Simulation summary

Fe-Pd-Pt compound Fe₄Pd₇Pt [P-1] by r2SCAN meta-GGA -> mean Bader basin volume (Fe) 11.1 Å³, mean Bader basin volume (Pd) 15.6 Å³, mean Bader basin volume (Pt) 17.2 Å³
thulium pentaphosphide (TmP₅) [P2₁/m] by r2SCAN meta-GGA -> rms displacement at 298 K (Tm, a) 0.085 Å, rms displacement at 298 K (Tm, b) 0.075 Å, rms displacement at 298 K (Tm, c) 0.074 Å, rms displacement at 298 K (P, a) 0.083 Å, rms displacement at 298 K (P, b) 0.079 Å, rms displacement at 298 K (P, c) 0.080 Å
silica (SiO₂) [Im-3m] by HSE06 hybrid DFT -> computed widest gap near the Fermi level 7.201 eV, computed gap between filled and empty levels 7.201 eV; vs measured: SiO2 (phase not stated): band gap = 9.0 eV (300 K)
anti-bixbyite magnesium phosphide, V_Mg defect, at the chemical potential limit most favorable to the defect by r2SCAN with HSE06 band edges (remark: further charges may be stable) -> formation energy with Fermi level at valence band top (charge -2) 4.70 eV
terbium tetraboride (TbB₄) [P4/mbm] by r2SCAN meta-GGA -> states at the Fermi level 0.091 per eV per atom
BaY2S4 [Pnma], at 300 K by r2SCAN+rVV10 -> median speed (heat carriers along the best direction) 2.0 km/s, median lifetime (heat carriers along the best direction) 8.8 ps
ordered CdTe₀.₅Se₀.₅ [P-4m2] by r2SCAN+rVV10 -> bulk over shear modulus 3.47, longitudinal sound speed 3.41 km/s, transverse sound speed 1.55 km/s, mean sound speed 1.75 km/s, Debye temperature 165 K, minimum lattice thermal conductivity 0.36 W/(m K)
yttrium copper telluride (YCuTe₂) [P3m1], V_Y defect, at the chemical potential limit most favorable to the defect by r2SCAN+rVV10 with HSE06 band edges (remark: further charges may be stable) -> formation energy with Fermi level at valence band top (charge +1) 1.95 eV, formation energy with Fermi level at valence band top (charge -2) 2.29 eV, formation energy with Fermi level at valence band top (charge -3) 2.48 eV
silver tantalate (AgTaO₃) [R-3] by r2SCAN meta-GGA -> nearest neighbours (Ta–O) 1.92 Å, nearest neighbours (Ag–O) 2.41 Å
C16H14CoN8 [P21/c] by r2SCAN+rVV10 -> mean Bader charge (Co) 1.44 e, mean Bader charge (C) 0.56 e, mean Bader charge (N) -1.41 e, mean Bader charge (H) 0.06 e
Zr4Nb2C3Bi3 [C2/c] by r2SCAN meta-GGA -> states at Fermi level with spin-orbit coupling 0.52 per eV per atom
calcium nickel silicide (CaNiSi₂) [P6₃/mmc], uniaxial [0001] strain of +1% by r2SCAN+rVV10 -> volume 17 Å³/atom
Sc₃H₂S₂ [R-3m] by r2SCAN meta-GGA -> density 3.41 g/cm³, energy above competing phases 1 meV/atom, cohesive energy 4.76 eV/atom, states at Fermi level 0.35 per eV per atom
Ni-Pd-Au-Al compound NiPd₃Au₃Al [Ama2] by EAM (force field) (remark: doubtful: it relaxed to a cell whose proportions differ from the given one's by over 8%) -> shear modulus (Hill average) 39.03 GPa, Young's modulus (Hill average) 108.0 GPa, highest zone-centre vibration of the computed cell 272.8 cm⁻¹, energy relative to the C2/c order -3.265 meV/atom, Poisson's ratio (Hill average) 0.384, longitudinal speed of sound in a polycrystal 3.933 km/s
GaCu₂TbSr₂O₇ [Ima2] by r2SCAN meta-GGA -> Neel temperature without 4f moments 220 K, mean field temperature without 4f moments 377 K, Curie Weiss temperature without 4f moments -325 K, magnon bandwidth 437 meV, fastest magnon speed 140 km/s
zirconium zinc gallium carbide (Zr₄ZnGaC₂) [P-6m2], (11-20) face, 6.6 Å thick by EV93 -> work function 2.6 eV